Calculated properties

PBEsol gives VFeSb (F-43m) a lowest ω<sub>opt</sub>(Γ) (< 0 if imaginary) of 223.1 cm^-1, a mean coefficient of linear thermal expansion at T = 300 K of 7.378 ppm/K, a Grüneisen parameter at 300 K of 1.653, an isobaric heat capacity C<sub>p</sub> at T = 300 K of 68.34 J/(mol K) and a standard entropy at 298.15 K of 81.12 J/(mol K). a learned potential, harmonic, at constant volume, on a structure that the potential relaxed and DFT didn't predicts that CuZr<sub>2</sub> (I4/mcm, no. 140) has a harmonic vibrational heat capacity at T = 298 K using a machine-learning force field (MLFF) of 71.7 J/(mol K). PET-OMAD-S (machine-learned potential) gives RbKF2 (P4/mmm) a mean coefficient of linear thermal expansion at T = 300 K of 43.44 ppm/K, a Grüneisen parameter at 300 K of 1.959, an isobaric heat capacity C<sub>p</sub> at T = 300 K of 103.00 J/(mol K) and a standard entropy at 298.15 K of 152.88 J/(mol K). PET-OMAD-S (machine-learned potential) predicts that ordered Cs<sub>0.5</sub>Rb<sub>0.5</sub>H (P4/mmm, no. 123) (remark: doubtful) has a mean coefficient of linear thermal expansion at T = 300 K of 23.16 ppm/K, a Grüneisen parameter at 300 K of 0.717, an isobaric heat capacity C<sub>p</sub> at T = 300 K of 40.32 J/(mol K) and a standard entropy at 298.15 K of 70.60 J/(mol K). PET-OMAD-S (machine-learned potential) predicts that TaNb (Pm-3m) has a mean coefficient of linear thermal expansion at T = 300 K of 8.487 ppm/K, a Grüneisen parameter at 300 K of 1.785, an isobaric heat capacity C<sub>p</sub> at T = 300 K of 48.96 J/(mol K) and a standard entropy at 298.15 K of 81.46 J/(mol K). PBEsol gives hcp lutetium (Lu) (P = 1 GPa) a lowest ω<sub>opt</sub>(Γ) (< 0 if imaginary) of 75.09 cm^-1, a mean coefficient of linear thermal expansion at T = 300 K of 7.974 ppm/K, a Grüneisen parameter at 300 K of 0.825, an isobaric heat capacity C<sub>p</sub> at T = 300 K of 25.80 J/(mol K) and a standard entropy at 298.15 K of 49.60 J/(mol K). When Lu (P63/mmc) at ambient pressure is measured, the heat capacity is 26.2 J/(mol K) (298 K). When Lu (hcp, P63/mmc) at ambient pressure is measured, the linear thermal expansion coefficient is 9.9 10⁻⁶/K (298 K), the Grüneisen parameter is 1.15 and the standard entropy is 50.96 J/(mol K) (298.15 K). PET-OMAD-S (machine-learned potential) gives L12 TaIr3 (Pm-3m) a lowest ω<sub>opt</sub>(Γ) (< 0 if imaginary) of 135.8 cm^-1, a mean coefficient of linear thermal expansion at T = 300 K of 5.989 ppm/K, a Grüneisen parameter at 300 K of 2.140, an isobaric heat capacity C<sub>p</sub> at T = 300 K of 96.68 J/(mol K) and a standard entropy at 298.15 K of 138.00 J/(mol K). a learned potential, quasi-harmonic to first order, at constant pressure, on a structure that the potential relaxed and DFT didn't gives Pr2MgAu5Cd2 (R-3m) a C<sub>p</sub> at 300 K (MLIP) of 251 J/(mol K). r2SCAN, harmonic gives LaPt2Si2 (P4/nmm) an upper-to-lower edge frequency ratio of the lowest phonon band gap (r2SCAN, 1 if no gap) of 1.8, a ZPVE (r²SCAN) of 32.6 meV per atom and a phonon entropy at 298 K calculated with r2SCAN of 176.0 J/(mol K). PBEsol, harmonic, at constant volume gives SnIr2Se2S (Pm) (element: Sn) a vibrational heat capacity at 298 K from PBEsol harmonic phonon calculations of 138.6 J/(mol K). PBEsol, harmonic gives Cs<sub>2</sub>F<sub>6</sub>HgZn (Fm-3m, no. 225) a top-to-bottom frequency ratio of the lowest-lying gap in the PBEsol phonon spectrum (1 when there is no gap) of 1.06, a zero-point vibrational energy calculated with PBEsol of 30.6 meV per atom and a phonon entropy at 298 K calculated with the PBEsol functional of 359 J/(mol K). PBEsol, quasi-harmonic to first order, at constant pressure gives HoIn<sub>3</sub> (Pm-3m, no. 221) a PBEsol specific heat at constant pressure at 300 K of 102.0 J/(mol K). PBEsol, harmonic predicts that Li2CdF4 (C2/m) has a top-to-bottom frequency ratio of the lowest-lying gap in the PBEsol phonon spectrum (1 when there is no gap) of 1, a zero-point vibrational energy calculated with PBEsol of 50.3 meV per atom and a phonon entropy at 298 K calculated with the PBEsol functional of 175.0 J/(mol K). PET-OMAD-S (machine-learned potential) predicts that rock-salt cesium bromide (CsBr) has a mean coefficient of linear thermal expansion at T = 300 K of 38.89 ppm/K, a Grüneisen parameter at 300 K of 1.581, an isobaric heat capacity C<sub>p</sub> at T = 300 K of 52.28 J/(mol K) and a standard entropy at 298.15 K of 117.86 J/(mol K). Measurements on CsBr (CsCl structure, Pm-3m) find a Grüneisen parameter of 2.031 (293 K). Measurements on CsBr (Pm-3m) find a heat capacity of 52.93 J/(mol K) (298 K) and a standard entropy of 113.5 J/(mol K) (298 K). Measurements on CsBr (cubic, Pm-3m) find a linear thermal expansion coefficient of 48 10⁻⁶/K (single crystal). a learned potential, harmonic, at constant volume, on a structure that the potential relaxed and DFT didn't gives LiN<sub>2</sub>P (I-42d, no. 122) a harmonic vibrational heat capacity at T = 298 K using a machine-learning force field (MLFF) of 56.0 J/(mol K). PET-OMAD-S (machine-learned potential) gives AsB<sub>3</sub>Sb<sub>2</sub> (Imm2, no. 44) a mean coefficient of linear thermal expansion at T = 300 K of 4.376 ppm/K, a Grüneisen parameter at 300 K of 0.758, an isobaric heat capacity C<sub>p</sub> at T = 300 K of 111.06 J/(mol K) and a standard entropy at 298.15 K of 120.54 J/(mol K). PBEsol gives Sr (Fm-3m) a mean coefficient of linear thermal expansion at T = 300 K of 21.89 ppm/K, a Grüneisen parameter at 300 K of 1.034, an isobaric heat capacity C<sub>p</sub> at T = 300 K of 25.18 J/(mol K) and a standard entropy at 298.15 K of 52.83 J/(mol K). In experiments on it, the linear thermal expansion coefficient is 23 10⁻⁶/K (fcc, 293 K), the Grüneisen parameter is 0.93, the heat capacity is 26.79 J/(mol K) (298 K) and the standard entropy is 52 J/(mol K) (298 K). PBEsol, harmonic gives CrMgO<sub>4</sub>Si (Imma, no. 74) (element: Si) a top-to-bottom frequency ratio of the lowest-lying gap in the PBEsol phonon spectrum (1 when there is no gap) of 1.23, a zero-point vibrational energy calculated with PBEsol of 79.3 meV per atom, a phonon entropy at 298 K calculated with the PBEsol functional of 107.8 J/(mol K), a vibrational heat capacity at 298 K from PBEsol harmonic phonon calculations of 122.5 J/(mol K), a mean vibration frequency ⟨ω⟩ of silicon atoms with the PBEsol functional of 539 cm^-1 and a Si RMS thermal displacement per Cartesian direction at 298 K from PBEsol of 0.062 Å. PET-OMAD-S (machine-learned potential) gives Rh<sub>6</sub>TaTi (Fm-3m, no. 225) a mean coefficient of linear thermal expansion at T = 300 K of 8.369 ppm/K, a Grüneisen parameter at 300 K of 2.289, an isobaric heat capacity C<sub>p</sub> at T = 300 K of 191.20 J/(mol K) and a standard entropy at 298.15 K of 248.96 J/(mol K). PBEsol, quasi-harmonic to first order, at constant pressure, with the electrons' part, if any gives CsLiBr2 (P4/nmm) a PBEsol specific heat at constant pressure at 300 K of 104.0 J/(mol K). PET-OMat, harmonic (on a structure that the potential relaxed and DFT didn't) gives Sc5CAs3 (P63/mcm) a first phononic band gap edge ratio from a machine-learned interatomic potential (upper/lower, 1 when there is no gap) of 1.22, a ZPE (MLIP) of 39.2 meV per atom, a vibrational entropy at 298 K from a machine-learning potential of 259.2 J/(mol K) and a harmonic vibrational heat capacity at T = 298 K using a machine-learning force field (MLFF) of 203.4 J/(mol K). PBEsol predicts that ordered Mg<sub>0.25</sub>Zn<sub>0.75</sub>Te (P-43m, no. 215) has a mean coefficient of linear thermal expansion at T = 300 K of 6.921 ppm/K, a Grüneisen parameter at 300 K of 0.719, an isobaric heat capacity C<sub>p</sub> at T = 300 K of 47.96 J/(mol K) and a standard entropy at 298.15 K of 81.02 J/(mol K). PBEsol gives ScCu2 (I4/mmm) a lowest ω<sub>opt</sub>(Γ) (< 0 if imaginary) of 164.0 cm^-1, a mean coefficient of linear thermal expansion at T = 300 K of 13.50 ppm/K, an α<sub>⊥c</sub>(300 K) of 14.57 ppm/K, a c-axis coefficient of thermal expansion (CTE) at 300 K of 11.37 ppm/K, a Grüneisen parameter at 300 K of 1.710 and an isobaric heat capacity C<sub>p</sub> at T = 300 K of 72.87 J/(mol K). r2SCAN, quasi-harmonic to first order, at constant pressure, with the electrons' part, if any predicts that Na<sub>2</sub>O<sub>6</sub>TeTi (R3, no. 146) has a constant-pressure heat capacity C<sub>p</sub> at 300 K computed with the r2SCAN functional of 192 J/(mol K).